DFT results

r2SCAN predicts that the Sr-Ca-Ag compound Sr3Ca4Ag4 (space group Immm) has a resistivity–mean free path product along the worst axis of 22.0 ×10⁻¹⁶ Ω m².

r²SCAN with HSE06 band edges gives the S self-interstitial in strontium tin sulfide SrSnS3 (space group Pnma) (at the chemical potential limit most favorable to the defect) an energy of formation for net charge +2 with the electron chemical potential at the VBM of 0.73 eV, an energy of formation for net charge +1 with the electron chemical potential at the VBM of 1.46 eV and an energy of formation for net charge 0 with the electron chemical potential at the VBM of 1.93 eV.

r²SCAN and PBEsol+U gives the Na-Eu-Sn compound Na10EuSn12 (space group I-43m) a maximum e33 over all directions of 0.18 C m⁻², a maximum longitudinal piezoelectric strain coefficient of 5.7 pC/N, a largest shear piezoelectric strain coefficient of 9.8 pC/N, a hydrostatic d coefficient magnitude of 0.0 pC/N, a maximum longitudinal g coefficient of 31.3 mV m/N and a max. coupling kt² of 0.4 %.

r2SCAN gives Ba3CdO9Sb2 (space group P-3m1) an energy separation ΔE to the next valence band of 0.00 eV.

r²SCAN + spin-orbit coupling gives electrons as charge carriers in indium selenide InSe2 (space group C2/m) (remark: The undoped crystal's own electrons and holes change the coefficient by 10 μV/K or more up to 10¹⁸ per cm³ at 600 K and up to 10¹⁹ at 900 K, and the second set's often at heavier doping and lower temperature too. Those values hang on the gap, and on giving electrons and holes the same relaxation time. r2SCAN usually makes a gap too narrow. HSE06 gives these bands a gap of 0.87 eV) a maximum power factor divided by relaxation time at 300 K of 11 ×10¹⁰ W/(m K² s), a maximum power factor divided by relaxation time at 600 K of 29 ×10¹⁰ W/(m K² s) and a maximum power factor divided by relaxation time at 900 K of 46 ×10¹⁰ W/(m K² s).

r2SCAN predicts that Co6Ga5Al (space group Cmmm) has a B0 of 184 GPa.

r2SCAN gives CGe3Ti5 (space group P6_3/mcm) a superconducting transition temperature for μ* = 0.10 of 2.0 K and a superconducting transition temperature for μ* = 0.16 of 0.54 K.

r2SCAN gives the La-Ir-Pt-Au compound La6Ir2PtAu3 (space group C2/m) a σ_abs/V for a small spherical nanoparticle in water at λ = 400–700 nm of 21 μm²/μm³ and a σ_abs/V for a small spherical nanoparticle in water at λ = 700–1350 nm of 4.5 μm²/μm³.

SevenNet-l3i5 (machine-learned potential) predicts that the chromium germanide CrGe2 (space group P6_222) has a modulus of rigidity (Hill average) of 48.23 GPa, a VRH-averaged elastic modulus E of 128.8 GPa, an elastic stiffness c11 of 175.1 GPa, an elastic stiffness c12 of 91.37 GPa, an elastic stiffness c13 of 102.9 GPa and an elastic stiffness c33 of 248.3 GPa.

SevenNet-l3i5 (machine-learned potential) predicts that Sn3Se5Te (space group R3) (remark: doubtful: it includes the strain energy of another functional's geometry) has a formation enthalpy of -0.3 eV atom⁻¹.

r2SCAN predicts that Ge2MnNa4Se6 (space group C2) has an average volume per atom of 24 A^3/atom.

r²SCAN+rVV10 with HSE06 band edges gives a Sn-site vacancy in As22Ba13Si6Sn8 (space group I-42m) a (2+/+) defect level above the top of the valence band of 0.20 eV, a (2+/+) defect level below the bottom of the conduction band of 0.98 eV, a (+/0) defect level above the top of the valence band of 0.26 eV, a (+/0) defect level below the bottom of the conduction band of 0.92 eV, a (0/2−) defect level above the top of the valence band of 0.66 eV and a (0/2−) defect level below the bottom of the conduction band of 0.51 eV.